Hg7Rb2 (space group P-3m1, #164) by DFT (r2SCAN) -> plasma energy (a) 3.5 eV, plasma energy (c) 3.5 eV
Ni2ZrSi2 (space group P4/nmm, #129) by DFT (r2SCAN) -> absorption of a small sphere in water (400 to 700 nm) 12 μm²/μm³, absorption of a small sphere in water (700 to 1350 nm) 6.5 μm²/μm³
Ti13C8Bi8 (space group P3m1, #156) by a learned potential, on a structure that the potential relaxed and DFT didn't -> volume by a learned potential, on a structure that it relaxed and DFT didn't 16.79 Å³ per atom, formation energy by a learned potential, on a structure that it relaxed and DFT didn't -0.556 eV per atom, energy above rivals by a learned potential, on a structure that it relaxed and DFT didn't 59 meV per atom
Ga2CuSe4 (space group P-42m, #111) by DFT (r2SCAN) -> interband ε2 (3 eV) 2.2, interband ε2 (5 eV) 9.0